When O2 Sc3 Se2 in C2/m, #12 is calculated with r²SCAN, the unscreened free-electron (Drude) plasma energy is 2.33 eV, the minimum unscreened plasma energy over polarizations is 1.45 eV, the lowest plasmon energy ħω_pl is 1.57 eV, the energy width of the transparent range above the plasmon is 0.26 eV, the solar absorptance at zero transmittance is 75 % and the visible transmittance T_vis at a film thickness of 10 nm is 88 %. When SrMgF₄ (strontium magnesium fluoride) in P2₁, #4 is calculated with r²SCAN, the shear modulus of elasticity is 37 GPa and the Young modulus is 96 GPa. When Bi1 Cu2 K1 S3 in P-1, #2 is calculated with r2SCAN shifted to the HSE06 gap, the refractive index extrapolated to infinite wavelength is 2.86, the ion-clamped dielectric constant is 8.19, the refractive index at a wavelength of 589 nm is 3.65, the double refraction at long wavelengths is 0.397, the Δn(589 nm) is 0.991 and the direct-transition absorption onset at α = 1 × 10⁴ cm⁻¹ is 1.56 eV. We ran r²SCAN on Sr2Ir4ZnGa3 in P-4m2 and found that its CIE 1976 lightness is 80, its CIELAB red-green coordinate a* is -1, its b* (CIELAB color) is 2 and its CIE 1976 a,b chroma is 2. When Sc6GaAl in P4/mmm is calculated with r²SCAN, the optical absorption per unit volume of a small spherical particle in water between 400 and 700 nm is 24 μm²/μm³ and the optical absorption per unit volume of a small spherical particle in water between 700 and 1350 nm is 4.7 μm²/μm³. We ran GW (G₀W₀@r2SCAN) on NaInS2 in R-3m and found that its theoretical band-gap energy is 3.28 eV. In the lab, it shows a band gap of 2.3 eV. We ran r²SCAN on Na2CdCl4 in Pbam and found that its K/μ is 2.35, its compressional wave velocity is 3.86 km s⁻¹, its shear sound velocity is 2.01 km s⁻¹, its Debye sound velocity vD is 2.25 km s⁻¹, its characteristic Debye temperature Θ is 234 K and its amorphous limit of the lattice thermal conductivity is 0.53 W/(m·K). We ran r2SCAN+rVV10 with HSE06 band edges on a Te self-interstitial (Teᵢ) in Cd1 Mg1 Te2 in P-4m2, #115 (at the chemical potential limit most favorable to the defect) and found that its midgap formation energy is 1.62 eV. We ran r²SCAN on Nb2 Ni3 Pt3 in R32, #155 and found that its unscreened plasma frequency is 2.94 eV, its Fermi velocity vF (rms) is 2.72 ×10⁵ m/s, its electrical resistivity times electron MFP is 17.6 ×10⁻¹⁶ Ω m², its minimum plasma frequency is 2.87 eV, its maximum plasma frequency is 3.08 eV and its ρλ product along the best axis is 15.5 ×10⁻¹⁶ Ω m². We ran r²SCAN on Al2 In1 N3 in P3m1, #156 (under 1.5 GPa pressure) (remark: without LO-TO splitting) and found that its ω_max(Γ) is 812 cm⁻¹. When Ca2GaGeN in P21/m is calculated with r2SCAN + spin-orbit coupling (remark: The undoped crystal's own electrons and holes change the coefficient by 10 μV/K or more up to 10¹⁹ per cm³ at 300 K, up to 10¹⁹ at 600 K and up to 10²⁰ at 900 K, and the second set's often at heavier doping and lower temperature too. Those values hang on the gap, and on giving electrons and holes the same relaxation time. r2SCAN usually makes a gap too narrow. HSE06 gives these bands a gap of 0.42 eV), the undoped thermopower at room temperature with ∇T along the direction of best electrical conduction is 188 μV/K, the undoped thermopower at 600 K with ∇T along the direction of best electrical conduction is 145 μV/K, the undoped thermopower at 900 K with ∇T along the direction of best electrical conduction is 136 μV/K, the Seebeck coefficient α without doping (second most conductive axis, T = 300 K) is -218 μV/K, the Seebeck coefficient α without doping (second most conductive axis, T = 600 K) is -170 μV/K and the Seebeck coefficient α without doping (second most conductive axis, T = 900 K) is -145 μV/K. When C14H15FN2O2S in P-1 is calculated with r2SCAN+rVV10, the E above hull is 204 meV/atom, the cohesive energy is 4.87 eV/atom and the ρ is 1.50 g/cc. We ran SG4 on Cu2 Se2 Sn1 Te2 Zn1 in P1, #1 (ordering with P1 symmetry, 50% of pairs unlike) and found that its density of states N(E) averaged over approximately EF ± 0.4 eV is 0.328 states/eV per atom. We ran r²SCAN on C2 Pt1 Rb2 in P-3m1, #164 (temp. 300 K) and found that its phonon thermal conductivity in the a direction inside one 100 nm grain is 1.1 W/(m·K), its b-axis lattice thermal conductivity of a single 100 nm grain is 1.1 W/(m·K) and its κL along c in a single 100 nm grain is 14 W/(m·K). We ran r²SCAN on Cr4 Ga1 V1 in C2/m, #12 and found that its Ga quadrupolar coupling magnitude is 14.5 MHz and its max. NQR freq. (Ga) is 7.62 MHz. We ran r²SCAN on Co9 Nb2 Zr1 in R-3m, #166 and found that its distance between nearest cobalt atoms is 2.37 Å, its closest Zr–Co contact distance is 2.75 Å and its closest Nb–Co contact distance is 2.76 Å. When Ca1 Cd1 Pt1 in Pnma, #62 is calculated with r²SCAN, the mean Bader effective charge QB of Ca is 1.40 e, the mean Bader effective charge QB of Pt is -1.50 e and the mean Bader effective charge QB of Cd is 0.09 e. When SrHBr in P4/nmm is calculated with HSE06, the theoretical smallest direct band-gap energy Eg,dir is 4.86 eV and the theoretical Eg (with SOC) is 4.83 eV. We ran r²SCAN on As4 Ge1 Zn2 in Pnma, #62 (temp. 300 K) and found that its a-axis lattice thermal conductivity is 4.1 W/(m·K), its κL along b is 5.6 W/(m·K) and its lattice thermal conductivity κl in the c direction is 4.7 W/(m·K). When Al3 Cr1 Ti4 in P4/mmm, #123 is calculated with r²SCAN, the interband part of Im ε(ω) at a photon energy of 3 eV is 18 and the interband part of Im ε(ω) at a photon energy of 5 eV is 6.9. We ran r2SCAN+rVV10 on Br6 Fr2 Na1 Sc1 in Fm-3m, #225 and found that its mean Bader effective charge QB of Fr is 0.87 e, its mean Bader effective charge QB of Na is 0.87 e, its mean Bader effective charge QB of Sc is 1.93 e and its mean Bader effective charge QB of Br is -0.76 e. We ran r2SCAN+U on AgCoO2 in P63/mmc (at 600 K) and found that its median phonon group velocity (heat-carrying modes, κ_max direction) is 3.7 km s⁻¹ and its median lifetime of the phonons responsible for heat conduction along the easiest heat-flow direction is 7.0 ps. When the trigonal Mg₃Nb₆O₁₁(11-20)/cubic Si(110) interface is calculated with r2SCAN+rVV10 with HSE06 band edges, the ΔEv (Mg₃Nb₆O₁₁ relative to Si) is 0.11 eV and the ΔEc (Mg₃Nb₆O₁₁ relative to Si) is 0.18 eV. When Al1 Bi1 O6 Sr3 in P2₁/c, #14 is calculated with r²SCAN, the electron density-of-states effective mass is 3.3 m0, the conduction band effective density of states Nc at room temperature is 1.5e+20 cm^-3, the gap to the next-higher conduction band is 0.00 eV, the hole effective mass mh* is 1.3 m0, the density-of-states mass md* for holes is 2.1 m0 and the NV (300 K) is 7.6e+19 cm^-3. When Fe1 Ir1 Pt1 V1 in Pmmm, #47 is calculated with r²SCAN, the V 3d electron count per atom (filled states) is 3.8, the occupied V 3d band centre relative to EF is -2.39 eV, the Fe 3d electron count per atom (filled states) is 6.5, the occupied Fe 3d band centre relative to EF is -3.39 eV, the Ir 5d electron count per atom (filled states) is 8.1 and the occupied Ir 5d band centre relative to EF is -3.32 eV. We ran r2SCAN+rVV10 on a cubic NiAl(110)/hexagonal NbN(10-10) junction, fit 2 and found that its ideal work of separation is 2.13 J/m², its shortest interatomic distance across the interface is 2.02 Å and its contact potential difference Φ(NiAl) − Φ(NbN) is -0.680 eV. We ran LDA on RhNiZnGa in F-43m and found that its volume per atom is 12.2 Å³ per atom. We ran r2SCAN with HSE06 band edges on Ca-site Eu (Eu_Ca) in Ca2 Mg1 O3 in P-3m1, #164 and found that its ZPL for capture of a valence-band hole (initial charge state 0) is 3.27 eV. We ran r²SCAN on the (11-20) surface plane of N7 Ti4 Zn3 in R3, #146 and found that its E_surf is 1.46 J/m². We ran optB88-vdW on C3 Nb4 V2 in P31m, #157 and found that its volume per atom is 13.1 Å³ per atom. When GaAlNP in P3m1 (-0.75% uniaxial strain along [11-20]) is calculated with optB88-vdW, the volume per atom is 15.6 Å³ per atom. We ran r²SCAN on Ag2 Al2 La1 in I4/mmm, #139 and found that its frequency of the lowest Γ-point optical mode (negative values denote imaginary frequencies) is 62.72 cm⁻¹.